Computed values

Compound	Symmetry	Functional	Remark	Result
NaCdPb2	P4/mmm	r2SCAN	-	net moment 0.00 μB per formula unit
GeH	I213	r2SCAN	-	total magnetic moment per formula unit 0.00 μB
Nb5Se8	C2/m	r2SCAN	-	total magnetic moment per formula unit 1.36 μB
Cu3SbF12	Im-3m	r2SCAN	-	net magnetic moment 0.00 μB per formula unit
Ca4Rh7As6	Im-3m	r2SCAN	-	total magnetic moment 0.00 μB per formula unit
FeTa2S6	P-31m	r2SCAN	the magnetic order is undecided	magnetic moment 0.00 μB per formula unit
C5H7S2Cl	P2_1/m	r2SCAN+D4	-	total magnetic moment per formula unit 0.00 μB
AgZn2WO6	C2/m	r2SCAN	-	magnetic moment 0.00 μB/formula unit
Cr3(P2O7)2	P2_1/c	r2SCAN+U	-	net moment per formula unit 10.00 μB
Lu3CuGeS7	P6_3	r2SCAN	-	net moment 0.00 μB/formula unit
Cs3V13O28F12	I-43m	r2SCAN	-	magnetic moment 0.00 μB/formula unit
IrCo4Ni	C2	PBEsol	another spin order may be lower	magnetic moment 7.12 μB/formula unit